formula & symmetry & case & method & remark & result \\
\hline
Ge0.75Sn0.25Se & Pnma & random alloy & hybrid DFT (HSE06) & - & calculated band gap with SOC 1.32 eV; calculated direct band gap 1.44 eV; calculated band-gap bowing 0.17 eV \\
perovskite SrBiO$_3$ & - & - & r²SCAN+SOC & The undoped crystal's own electrons and holes change the coefficient by 10 μV/K or more up to 10¹⁸ per cm³ at 600 K and up to 10¹⁹ at 900 K, and the second set's often at heavier doping and lower temperature too. Those values, of which some even have their sign reversed, hang on the gap, and on giving electrons and holes the same relaxation time. r2SCAN usually makes a gap too narrow. HSE06 gives these bands a gap of 1.06 eV & Seebeck coefficient at zero doping and T = 600 K -179 uV/K; Seebeck coefficient at zero doping and T = 900 K -136 uV/K \\
BiZnF$_5$ (bismuth zinc fluoride) & P2$_1$/c & - & DFT (r2SCAN) & - & conduction-band effective mass along b 0.65 m_0; electron mass 4° off the [10−1] direction 0.82 m_0; electron mass 23° off the [101] direction 0.88 m_0 \\
C22H17N & C2 & - & DFT (LDA) & - & calculated direct gap E$_g$,dir 2.835 eV \\
cesium hexafluoroantimonate & R-3 & interstitial H atom (H$_\text{i}$) & hybrid DFT (HSE06) & further charges may be stable & (+/0) donor level above the valence band 5.60 eV; (+/0) donor level below the conduction band 2.25 eV; (0/-) acceptor level above the valence band 5.89 eV; (0/-) acceptor level below the conduction band 1.97 eV \\
Mg4ZrAu5 & P4/mmm & - & DFT (r2SCAN) & - & bulk elastic modulus 99 GPa \\
BaMg$_3$TiN$_4$ (barium magnesium titanium nitride) & Cm & Ba-site vacancy (V$_\text{Ba}$) & hybrid DFT (HSE06) & - & (-/2-) double acceptor level above the valence band 0.95 eV \\
SrNiP$_2$O$_7$ & P2$_1$/c & - & r²SCAN+U & - & Sr phonon band center 131 cm^-1; Ni phonon band center 213 cm^-1; P phonon band center 644 cm^-1; O phonon band center 521 cm^-1 \\
Ni$_2$Mn$_3$O$_8$ (nickel manganese oxide) & C2/m & - & r²SCAN+U & - & d$_{NN}$(Mn–O) 1.85 Å; d$_{NN}$(Ni–O) 1.95 Å \\
HfNiSi$_4$ (hafnium nickel silicide) & R-3m & - & DFT-PBEsol & doubtful & ω$_p$ (basal plane) 3.137 eV; product of resistivity and electron mean free path in the ab plane 23.46 10⁻¹⁶ Ω m²; c-axis resistivity–mean free path product 15.27 10⁻¹⁶ Ω m² \\
ordered Cd$_{0.25}$Zn$_{0.75}$Se & Amm2 & Li at the Zn position (Li$_\text{Zn}$), 2a site at (0, 0, 0.5) & r²SCAN+rVV10 with HSE06 band edges & - & (0/-) acceptor level above the valence band 0.06 eV; (0/-) acceptor level below the conduction band 1.97 eV \\
IrPd$_5$ intermetallic & P-6m2 & - & DFT (r2SCAN) & - & calculated band gap with SOC 0.00 eV \\
Tl$_2$TiCl$_5$F & I4mm & - & r²SCAN+rVV10 shifted to the HSE06 gap & - & E$_{onset}$ (direct absorption, α = 1/μm) 3.33 eV; calculated absorption onset relative to the band gap 0.56 eV; E$_{onset}$ (direct absorption, α = 10/μm) 3.50 eV; direct-transition absorption coefficient α(589 nm) 0.00 per μm; ideal solar cell efficiency for a 0.5 μm thick absorber with direct absorption only 1.9 % \\
Tl$_3$Ho$_2$ScS$_6$ (thallium holmium scandium sulfide) & C2/m & - & r²SCAN+rVV10 shifted to the HSE06 gap & 4f levels left out & calculated absorption onset relative to the band gap 1.22 eV; E$_{onset}$ (direct absorption, α = 10/μm) 3.36 eV; direct-transition absorption coefficient α(589 nm) 0.00 per μm; ideal solar cell efficiency for a 0.5 μm thick absorber with direct absorption only 3.8 % \\
Ca4Ir2Zn3 & C2/m & - & DFT (r2SCAN) & - & iridium 5d occupation number per atom 8.8; occupied Ir 5d band center relative to the Fermi level -2.12 eV; zinc 3d occupation number per atom 10; occupied Zn 3d band center relative to the Fermi level -7.14 eV \\
zincite (zinc oxide) & - & N at the O position paired with S at the O position (N$_\text{O}$–S$_\text{O}$) & hybrid DFT (HSE06) & N_O–S_O can rearrange into a lower defect & pairing energy for (N$_\text{O}$–S$_\text{O}$)$^{••}$ formed from N$_\text{O}^{••}$ + S$_\text{O}^{×}$ (energy cost of separating the pair) 1.08 eV; pairing energy for (N$_\text{O}$–S$_\text{O}$)$^{•}$ formed from N$_\text{O}^{•}$ + S$_\text{O}^{×}$ (energy cost of separating the pair) 0.83 eV; pairing energy for (N$_\text{O}$–S$_\text{O}$)$^{×}$ formed from N$_\text{O}^{×}$ + S$_\text{O}^{×}$ (energy cost of separating the pair) 0.24 eV; pairing energy for (N$_\text{O}$–S$_\text{O}$)′ formed from N$_\text{O}$′ + S$_\text{O}^{×}$ (energy cost of separating the pair) 0.01 eV \\